Calculated properties

Crystal, Symmetry, Case, Functional, Remark, Result
CaPt2GeSi, P4/nmm, -, DFT-r2SCAN, -, Pt–Si nearest-neighbor distance 2.36 Å; Pt–Ge nearest-neighbor distance 2.54 Å; Ca–Pt nearest-neighbor distance 3.20 Å
C6H26As2Mn3N8S6, P-1, -, r2SCAN+rVV10, -, E_f -0.28 eV/atom
perovskite barium zirconium trisulfide, -, -, HSEsol, -, average volume per atom 24.3 Å³ per atom
YCoGe2, Cmcm, -, DFT-r2SCAN, -, average linear thermal expansion coefficient at 100 K 6.9 10⁻⁶/K; average linear thermal expansion coefficient at 200 K 9.7 10⁻⁶/K; average linear thermal expansion coefficient at room temperature 10.5 10⁻⁶/K; average linear thermal expansion coefficient at 400 K 10.8 10⁻⁶/K; average linear thermal expansion coefficient at 500 K 11.0 10⁻⁶/K; average linear thermal expansion coefficient at 700 K 11.1 10⁻⁶/K
93HfO2·7TiO2 glass, -, -, r2SCAN with HSE06's shift, a learned potential made the glass, calculated Tauc gap energy E_T 4.573 eV; refractive index at 633 nm 2.109
ScHf2Fe3 (101), P4/mmm, "outermost layer HfFe, subsurface ScFe", DFT-r2SCAN, -, work function φ 3.39 eV
Ga4N3P, I-42m, "neutral P-on-N antisite (site 2 of 2), 32-atom cell", DD-RSH-CAM, -, calculated largest gap near E_F 0.505 eV; calculated HOMO-LUMO gap 0.505 eV
RuO2F, Pnna, -, DFT-r2SCAN, -, shear modulus 26.5 GPa; Young's modulus E 68.1 GPa; Poisson ratio 0.29; ρ 4.74 g/cm^3; modulus of hydrostatic compression 39.5 GPa; A_U 2.6
Au4InSb3, Cmmm, -, DFT-r2SCAN, -, shear modulus 19.8 GPa; Young's modulus E 55.4 GPa; Poisson ratio 0.39; ρ 11.4 g/cm^3; modulus of hydrostatic compression 87.7 GPa; A_U 8.9
CdSnO2, Pmm2, P = 8 GPa, HSE06+D3(BJ), -, calculated E_gap 0.73 eV
Rb2CeBiSe4, P2/m, -, DFT-HSE06, -, "calculated smallest direct band-gap energy E_g,dir 2.55 eV"
LaCu2(0001)/GeSb2Te4(0001), -, -, r2SCAN+rVV10, this method failed a lab check: work of separation, ideal work of separation 1.60 J m⁻²
quartz-type boron arsenate (10-10), P3121, "outermost layer O, subsurface a half layer of O, B (out of BAs), As (out of BAs), a half layer of O, O and O, from the bulk band edges", DFT-r2SCAN, -, surface EA 4.58 eV
C14H14N12O6Zn, P-1, -, r2SCAN+rVV10, -, "calculated smallest direct band-gap energy E_g,dir 3.00 eV"
LiBaScBr6, P-31c, -, r2SCAN+rVV10, -, E_f -2.06 eV/atom
1T-tantalum(IV) sulfide, P-3m1, "nanosheet, 3-layer stack", r2SCAN+D3(BJ), -, cleavage energy E_cl 0.48 J m⁻²